When EuPd2Sn2 (P4/nmm) is calculated with r2SCAN, the density of states at the Fermi energy is 0.63 per eV per atom.

We ran r2SCAN on Sc4InN2S (No. 187) and found that its density of states at the Fermi energy is 0.45 per eV per atom.

When Eu5Ta4O15 (No. 164) is calculated with r2SCAN, the density of states at the Fermi energy is 0.23 per eV per atom.

We ran r2SCAN+rVV10 on RbKFe2P2 (P4mm) and found that its density of states at the Fermi energy is 0.53 per eV per atom.

We ran r2SCAN on GaOsO4 (I41md) and found that its density of states at the Fermi energy is 0.031 per eV per atom.

We ran r2SCAN on Nb2Ru3Ga (No. 65) and found that its density of states at the Fermi energy is 0.63 per eV per atom.

When Mg4Ni (No. 87) is calculated with r2SCAN, the density of states at the Fermi energy is 0.33 per eV per atom.

When Cu3Au3Al2 (Pmmm) is calculated with r2SCAN, the density of states at the Fermi energy is 0.27 per eV per atom.

When Ca2Ir2In3Ge (No. 8) is calculated with r2SCAN, the density of states at the Fermi energy is 0.46 per eV per atom.

When La2Pd4AuSi3 (P-4m2) is calculated with r2SCAN, the density of states at the Fermi energy is 0.55 per eV per atom.

When LaFeRuP2 (No. 119) is calculated with r2SCAN, the density of states at the Fermi energy is 0.71 per eV per atom.

We ran r2SCAN+rVV10 on MgIn3Bi2 (No. 141) and found that its density of states at the Fermi energy is 0.41 per eV per atom.

We ran r2SCAN on ScZn11Ga (No. 12) and found that its density of states at the Fermi energy is 0.23 per eV per atom.

When NiIr3Sb12 (No. 148) is calculated with r2SCAN+rVV10, the density of states at the Fermi energy is 0.28 per eV per atom.

When Mn2Ni2IrPtAl2 (No. 115) is calculated with r2SCAN, the density of states at the Fermi energy is 0.45 per eV per atom.

When Ag3BiCd2O6 (No. 12) is calculated with r2SCAN, the density of states at the Fermi energy is 0.044 per eV per atom.